Simulation summary

With DFT (LDA), we obtain for AgNb4 [I4/m] (remark: doubtful: it includes the strain energy of another functional's geometry) an E_form of 0.19 eV atom⁻¹. Calculations on Ag2SiS3 [P21/c] (+2% biaxial strain in the (001) plane) with DFT-r2SCAN yield a lattice parameter a of 6.762 angstrom, a unit-cell edge length b of 6.781 angstrom, a cell parameter along the c axis of 13.11 angstrom, a calculated density of 4.323 g/cm3, a mean nearest-neighbour (NN) spacing of 2.265 angstrom and a shortest S–neighbor distance in the first coordination shell of 2.094 angstrom. Experimentally, unstrained Ag2SiS3 (monoclinic, P21/c) has a density of 4.3988 g/cm³ (calculated from X-ray cell). With DFT-PBEsol, we obtain for ScZr4Cd [Cmmm] a lowest zone-center optical phonon frequency (negative if imaginary) of 94.01 cm⁻¹. With DFT-r2SCAN, we obtain for Zn2AuMgSr [Imm2] an atomic volume of 22.0 Å³/atom. Calculations on K3VO3 [C2/m] with r2SCAN+U yield an atomic volume of 18.0 Å³/atom. With DFT-PBEsol, we obtain for SnGeIn4Se8 [R3m] an atomic volume of 27.2 Å³/atom. With DFT-r2SCAN, we obtain for Ba2ReO5(OH) [Cm] an atomic volume of 14.6 Å³/atom. Calculations on Ga5Cu2Mg4 [P2/m] with DFT-r2SCAN yield an elastic stiffness C44 of 34.3 GPa, an elastic stiffness C55 of 38.1 GPa, an elastic stiffness C66 of 33.6 GPa, an elastic stiffness C15 of -9.3 GPa, an elastic stiffness C25 of 2.6 GPa and an elastic stiffness C35 of 5.0 GPa.